Simulation summary

tetragonal TlAlPo2 (space group I4/mcm, #140) | PET-MAD-S 1.6 (machine-learned potential) | volume of the unit cell (Z = 4) 555.7 Å³
In2Se (space group P-3m1) | HSE06 | unit cell volume 84.65 Å³ | number of formula units Z 1